crystal	space group	system	functional	result
Cu2FeZr3S8	R-3m, #166	-	HSE06	calculated least direct gap 0.82 eV
Ti2NbGaH	P4/mmm, #123	-	r2SCAN	phonon-limited resistivity at 300 K along the best direction in r2SCAN 79.35 μΩ cm; ratio of the highest to the lowest resistivity by direction in r2SCAN 1.02; phonon-limited resistivity at 77 K by Ziman's formula in r2SCAN 14.00 μΩ cm; rise of the phonon-limited resistivity with temperature at 300 K in r2SCAN 0.359 % per K; Drude lifetime of the electrons at 300 K in r2SCAN 4.4 fs; plasma energy in r2SCAN 3.73 eV
YSeI	Pmmn, #59	(001) plane strained biaxially by -3%	sX-LDA	calculated band gap 2.43 eV
YbAu2Si2	-	(100) slab, thickness ≈ 11 Å, Pt substituted for the outermost Au	SCAN+rVV10	work function 4.39 eV
ScCo2Si2	I4/mmm	-	r2SCAN	highest mode slope 5.3 cm-1/GPa; highest mode Gruneisen parameter 1.85; least Gruneisen parameter of modes from 50 cm-1 0.96; bulk modulus 171 GPa
LiBa4Ta3N8	P21/c, #14	-	HSE06	calculated band gap 3.29 eV
In2SbP	Cm, #8	-	r²SCAN with spin–orbit coupling	r2SCAN gap with the coupling 0.16 eV
SrSc4Mg5	P4/mmm	-	r2SCAN	field gradient Vzz (Sr) -5.36 ×10²¹ V/m²; field gradient's asymmetry (Sr) 0.01; quadrupole coupling size (Sr) 39.5 MHz; highest NQR line (Sr) 6.59 MHz
Ta4CoCu	P4/mcc	-	r2SCAN	states at Fermi level with spin-orbit coupling 0.99 per eV per atom; cohesive energy with spin-orbit coupling 6.52 eV/atom
AgGaTeS	I212121, #24	(011) facet, outermost layer Ag, subsurface Te, from the bulk band edges	r²SCAN+rVV10	surface ionization energy 5.33 eV
Bi4O4Se3	Amm2	-	r²SCAN shifted to the HSE06 gap with spin–orbit coupling	refractive index at 589 nm (along a) 5.37; refractive index at 589 nm (along b) 4.13; refractive index at 589 nm (along c) 3.71
Mn9Co7	Pm-3m, #221	-	r2SCAN	colour CIELAB (L*) 76; colour CIELAB (a*) 0.00; colour CIELAB (b*) -3; colour CIELAB (C*) 3
Sr2InGaO5	Cmc21, #36	-	r2SCAN	energy above hull 21 meV/atom; cohesive energy 5.04 eV/atom; density 5.95 g/cm³
CuRu2OI6	P-1, #2	-	r²SCAN+rVV10	largest atomic moment 0.62 μB; magnetisation 0.01 T; size of the spin polarisation at Fermi level 36 %
Mg2RhCuO6	R3, #146	uniaxially strained by +3% along [11-20]	v2-sregTM	calculated band gap 0.00 eV
Sc6Rh2Sn	Immm, #71	-	r2SCAN	colour CIELAB (L*) 76; colour CIELAB (a*) 2; colour CIELAB (b*) 4; colour CIELAB (C*) 4